Computed values

A sheet of Ga6TeSe5 (Cm) (2 layers) was studied in r2SCAN+D3(BJ), where its mean distance to the closest neighbouring atom equals 2.458 angstrom, its vertical height h between the lowest and highest atoms equals 13.12 angstrom and its mean interlayer spacing ⟨d⟩ equals 8.153 angstrom.
WMo2 (I4/mmm) (on the lattice of TiMo2) was studied in DFT (PBEsol), where its mean distance to the closest neighbouring atom equals 2.710 angstrom and its average W-site bond length (8 nearest neighbors) equals 2.710 angstrom.
VC$_{2}$ (No. 191) (using the VB$_{2}$ cell parameters) was studied in DFT (PBEsol), where its mean distance to the closest neighbouring atom equals 1.908 angstrom and its average C-site bond length (3 nearest neighbors) equals 1.722 angstrom.
Within DFT (PBEsol), the (11-20) surface of CoAl3 (R-3m) (7.0 Å film) is found to have a mean distance to the closest neighbouring atom of 2.464 angstrom, a geometric slab thickness excluding atomic radii of 5.730 angstrom and a minimum atomic pair distance r$_{min}$ of 2.312 angstrom.
Al$_{2}$BAs$_{3}$ (No. 119) (using the Al$_{2}$BP$_{3}$ cell parameters) was studied in DFT (PBEsol), where its mean distance to the closest neighbouring atom equals 2.201 angstrom and its average As-site bond length (4 nearest neighbors) equals 2.243 angstrom.
HfTa$_{2}$C$_{3}$ (No. 139) (using the Ta$_{2}$NbC$_{3}$ cell parameters) was studied in DFT (PBEsol), where its mean distance to the closest neighbouring atom equals 2.208 angstrom and its average Hf-site bond length (6 nearest neighbors) equals 2.231 angstrom.
Within DFT (PBEsol), a (10$\bar{1}$0)-oriented film of indium nitride (InN) (approx. thickness 12 Å, Al instead of the outermost In) is found to have a mean distance to the closest neighbouring atom of 2.016 angstrom, a vertical height h between the lowest and highest atoms of 9.511 angstrom and a shortest interatomic distance between a substituted site and the remainder of the film of 1.785 angstrom.
Within DFT (PBE), the (10-10) surface of hcp Zn (P63/mmc) (6.8 Å film) is found to have a mean distance to the closest neighbouring atom of 2.626 angstrom, a geometric slab thickness excluding atomic radii of 4.883 angstrom and a minimum atomic pair distance r$_{min}$ of 2.626 angstrom.
SnCu (P63/mmc) (on the lattice of AlCu) was studied in DFT (PBEsol), where its mean distance to the closest neighbouring atom equals 2.568 angstrom and its average Sn-site bond length (12 nearest neighbors) equals 2.658 angstrom.
Within PBE+D3(BJ), a free-standing 2D crystal of tantalum disulfide (TaS$_{2}$) (No. 166) (4 ML) is found to have a mean distance to the closest neighbouring atom of 2.467 angstrom, a vertical height h between the lowest and highest atoms of 20.77 angstrom and a mean interlayer spacing ⟨d⟩ of 5.890 angstrom.
Within DFT (PBE), the (10$\bar{1}$0) surface of RuRe (No. 164) (film thickness 9.5 Å) is found to have a mean distance to the closest neighbouring atom of 2.644 angstrom, a geometric slab thickness excluding atomic radii of 7.726 angstrom and a minimum atomic pair distance r$_{min}$ of 2.630 angstrom.
Within DFT (PBEsol), the (11-20) surface of MnNiTe2 (R-3m) (5.7 Å film) is found to have a mean distance to the closest neighbouring atom of 2.571 angstrom, a geometric slab thickness excluding atomic radii of 3.653 angstrom and a minimum atomic pair distance r$_{min}$ of 2.470 angstrom.
K4ZnAs2 (R-3m) ((0001) plane strained biaxially by +2%, remaining dimensions unchanged) was studied in DFT (PBEsol), where its mean distance to the closest neighbouring atom equals 2.915 angstrom, its minimum first-shell coordination distance d$_{min}$ of Zn equals 2.296 angstrom and its longest Zn bond length in the first coordination shell equals 2.296 angstrom.
Within DFT (PBEsol), lithium cyanamide (Li$_{2}$CN$_{2}$) (No. 139) ([100], [001] shear strain component = +5.4%) is found to have a mean distance to the closest neighbouring atom of 1.563 angstrom, a minimum first-shell coordination distance d$_{min}$ of N of 1.235 angstrom and a longest N bond length in the first coordination shell of 1.235 angstrom.
lithium antimonide (Li$_{3}$Sb) (No. 225) ([001], [110] shear strain component = +3.6%) was studied in DFT (r2SCAN), where its mean distance to the closest neighbouring atom equals 2.779 angstrom, its minimum first-shell coordination distance d$_{min}$ of Sb equals 2.777 angstrom and its longest Sb bond length in the first coordination shell equals 2.887 angstrom.
thallium bismuth selenide (TlBiSe$_{2}$) (No. 166) (using the TlBiS$_{2}$ cell parameters) was studied in DFT (PBEsol), where its mean distance to the closest neighbouring atom equals 2.933 angstrom and its average Se-site bond length (6 nearest neighbors) equals 2.974 angstrom.
The (111) surface of Al$_{3}$Ir (No. 221) (film thickness 8.9 Å) was studied in DFT (PBEsol), where its mean distance to the closest neighbouring atom equals 2.647 angstrom, its geometric slab thickness excluding atomic radii equals 6.843 angstrom and its minimum atomic pair distance r$_{min}$ equals 2.610 angstrom.
A (110)-oriented film of radium (Ra) (approx. thickness 11 Å, Mo instead of the outermost Ra) was studied in DFT (PBEsol), where its mean distance to the closest neighbouring atom equals 3.422 angstrom, its vertical height h between the lowest and highest atoms equals 4.605 angstrom and its shortest interatomic distance between a substituted site and the remainder of the film equals 3.422 angstrom.
Os (P63/mmc) (+1.5% shear strain between [0001] and [1-100]) was studied in DFT (PBEsol), where its mean distance to the closest neighbouring atom equals 2.650 angstrom, its minimum first-shell coordination distance d$_{min}$ of Os equals 2.650 angstrom and its longest Os bond length in the first coordination shell equals 2.728 angstrom.
rutile-type ruthenium dioxide (using the RhO$_{2}$ cell parameters) was studied in DFT (PBEsol), where its mean distance to the closest neighbouring atom equals 1.931 angstrom and its average Ru-site bond length (6 nearest neighbors) equals 1.956 angstrom.
A (11$\bar{2}$0)-oriented film of AlBN$_{2}$ (approx. thickness 7 Å, P instead of the outermost N) was studied in DFT (PBE), where its mean distance to the closest neighbouring atom equals 1.653 angstrom, its vertical height h between the lowest and highest atoms equals 7.434 angstrom and its shortest interatomic distance between a substituted site and the remainder of the film equals 1.971 angstrom.
Within DFT (PBEsol), Al$_{3}$InP$_{4}$ (No. 215) (using the InAl$_{3}$As$_{4}$ cell parameters) is found to have a mean distance to the closest neighbouring atom of 2.487 angstrom and an average P-site bond length (4 nearest neighbors) of 2.503 angstrom.
BiPdMg (No. 216) (using the MgNiBi cell parameters) was studied in DFT (PBEsol), where its mean distance to the closest neighbouring atom equals 2.675 angstrom and its average Pd-site bond length (8 nearest neighbors) equals 2.675 angstrom.
Within DFT (r2SCAN), the (010) surface of HfZnNa$_{2}$O$_{4}$ (No. 12) (film thickness 4.7 Å) is found to have a mean distance to the closest neighbouring atom of 2.041 angstrom, a geometric slab thickness excluding atomic radii of 3.655 angstrom and a minimum atomic pair distance r$_{min}$ of 1.898 angstrom.